DFT results

In2PAs (P3m1); DFT (LDA); unit cell volume (12 atoms) 311.0 Å³
WS2 (R-3m); optB86b-vdW; unit cell volume (hexagonal axes) 159.8 Å³; number of formula units Z 3